First-principles data

r²SCAN predicts that ZnC4O4 (I-4) has a total spin moment of 0.00 μB per formula unit.

r²SCAN gives CePtGa2 (Cmcm, #63) a total spin moment of 0.00 μB per formula unit.

r2SCAN+U predicts that BaCoF4 (Cmc21, #36) has a total spin moment of 0.00 μB per formula unit.

LDA predicts that ZnV2Se4 (Fd-3m, #227) (remark: another spin order may be lower) has a total spin moment of 3.93 μB per formula unit.

r2SCAN+U predicts that Mn2Ti3GeO12 (C2/m, #12) has a total spin moment of 0.00 μB per formula unit.

r²SCAN gives Mg2TaN3 (Immm) a total spin moment of 0.00 μB per formula unit.

r²SCAN gives BaThP2 (R-3m, #166) a total spin moment of 0.00 μB per formula unit.

r2SCAN+rVV10 gives SiCl2 (Pnma) a total spin moment of 0.00 μB per formula unit.

r2SCAN+rVV10 predicts that Zn2GaSbN4 (P-3m1) has a total spin moment of 0.00 μB per formula unit.

r²SCAN predicts that Pd2Co3Ni2 (R3m, #160) (remark: another spin order may be lower) has a total spin moment of 7.88 μB per formula unit.

GGA-PBEsol gives CdCoO2 (R-3m) (remark: other calculations of this phase find no net moment) a total spin moment of 3.03 μB per formula unit.

r2SCAN+rVV10 gives Lu2Se2S (Fddd) a total spin moment of 0.00 μB per formula unit.

PW91 predicts that VPtSi (P-62m) (remark: not the ground state) has a total spin moment of 1.14 μB per formula unit.

BLYP predicts that spinel cadmium chromium sulfide has a total spin moment of 6.00 μB per formula unit.

r²SCAN predicts that zirconium phosphite (P-3m1, #164) has a total spin moment of 0.00 μB per formula unit.

LDA+SOC gives MnS (P63mc) (remark: not the ground state) a total spin moment of 4.92 μB per formula unit.

PBEsol+SOC gives MnAu5Al (P4/mmm, #123) a total spin moment of 0.00 μB per formula unit.

vdW-DF3-opt2 predicts that TiP2S6 (Fdd2, #43) has a total spin moment of 0.00 μB per formula unit.

GGA-PBEsol predicts that Fe3Ge (Pm-3m) has a total spin moment of 6.25 μB per formula unit.

SOGGA11 gives CoC4N2H4Cl2 (Cmmm, #65) (remark: other calculations of this phase find no net moment) a total spin moment of 1.00 μB per formula unit.

r2SCAN+rVV10 gives CdGa4 (I4/m) a total spin moment of 0.00 μB per formula unit.

r²SCAN predicts that Ba2PuHfO6 (R-3, #148) has a total spin moment of 0.00 μB per formula unit.

r²SCAN gives Ir13Al12Si16 (Pm-3m, #221) a total spin moment of 0.00 μB per formula unit.

r2SCAN+rVV10 predicts that GaSbHBr (P3m1, #156) has a total spin moment of 0.00 μB per formula unit.